When Co5PtCu (I4mm) is calculated with SevenNet-0 (machine-learned potential), the G_VRH is 58.09 GPa, the E_VRH is 159.3 GPa, the elastic constant C11 is 339.6 GPa, the elastic constant C12 is 145.6 GPa, the elastic constant C13 is 172.9 GPa and the elastic constant C33 is 224.3 GPa.

We ran r²SCAN on the (001) face of La2PtCu (Pmc21) (La-terminated, with Cu beneath) and found that its electron work function is 2.31 eV.

We ran HSE06+SOC on electrons as charge carriers in BaSrCu2Se2F2 (P4mm) and found that its thermopower at 900 K for a doping level of 1e+18 cm⁻³ is -540 μV K⁻¹, its thermopower at 900 K for a doping level of 1e+19 cm⁻³ is -346 μV K⁻¹ and its thermopower at 900 K for a doping level of 1e+20 cm⁻³ is -183 μV K⁻¹.

When AlAsS4 (P-42c) is calculated with r²SCAN+rVV10, the cell volume per atom is 25.1 Å^3/atom.